At the PBEsol level, BaSr2CaO4 (P4/mmm) shows a bulk modulus of 92 GPa.
According to r²SCAN, V2Bi4O11 (Cm) has an elastic constant (C44) of 20.2 GPa, an elastic constant (C55) of 41.2 GPa, an elastic constant (C66) of 47.3 GPa, an elastic constant (C15) of 13.0 GPa, an elastic constant (C25) of 3.5 GPa and an elastic constant (C35) of 24.7 GPa.